Calculated properties

Compound; Space group; Functional; Result
tetragonal PdPt2; I4/mmm; DFT (r2SCAN); "electrons per atom (filled shells, Pd 4d) 9.2; band centre from the Fermi level (filled shells, Pd 4d) -2.83 eV; electrons per atom (filled shells, Pt 5d) 8.9; band centre from the Fermi level (filled shells, Pt 5d) -3.27 eV"
monoclinic Sc6SnP2S3; C2/m; DFT (r2SCAN); "electrons per atom (filled shells, P 3p) 4.1; band centre from the Fermi level (filled shells, P 3p) -3.49 eV; electrons per atom (filled shells, S 3p) 4.8; band centre from the Fermi level (filled shells, S 3p) -5.16 eV"
cubic Bi2Co2O7; Fd-3m; r2SCAN+U; "electrons per atom (filled shells, Bi 6s) 1.6; band centre from the Fermi level (filled shells, Bi 6s) -8.86 eV; electrons per atom (filled shells, Bi 6p) 1.2; band centre from the Fermi level (filled shells, Bi 6p) -4.73 eV; electrons per atom (filled shells, Co 3d) 7.1; band centre from the Fermi level (filled shells, Co 3d) -2.71 eV"
cubic Sc6Ni16Ge7; Fm-3m; DFT (r2SCAN); "electrons per atom (filled shells, Ge 4p) 3.4; band centre from the Fermi level (filled shells, Ge 4p) -4.24 eV"
cubic BiPtS; P213; DFT (r2SCAN); "electrons per atom (filled shells, Bi 6s) 1.9; band centre from the Fermi level (filled shells, Bi 6s) -11.28 eV; electrons per atom (filled shells, Bi 6p) 2.8; band centre from the Fermi level (filled shells, Bi 6p) -4.07 eV; electrons per atom (filled shells, Pt 5d) 8.9; band centre from the Fermi level (filled shells, Pt 5d) -3.65 eV"
tetragonal Mg2InGa; P4/mmm; DFT (r2SCAN); "electrons per atom (filled shells, Ga 4p) 2.8; band centre from the Fermi level (filled shells, Ga 4p) -2.90 eV"
C14H12N2NiO2; P21/c; r2SCAN+rVV10; "electrons per atom (filled shells, N 2p) 3.8; band centre from the valence band top (filled shells, N 2p) -5.89 eV; electrons per atom (filled shells, H 1s) 0.6; band centre from the valence band top (filled shells, H 1s) -6.80 eV; electrons per atom (filled shells, Ni 3d) 8.4; band centre from the valence band top (filled shells, Ni 3d) -1.38 eV"
NiPdZn2; P4/mmm; DFT (r2SCAN); "electrons per atom (filled shells, Ni 3d) 9.1; band centre from the Fermi level (filled shells, Ni 3d) -1.83 eV; electrons per atom (filled shells, Pd 4d) 9.6; band centre from the Fermi level (filled shells, Pd 4d) -3.34 eV; electrons per atom (filled shells, Zn 3d) 10; band centre from the Fermi level (filled shells, Zn 3d) -7.47 eV"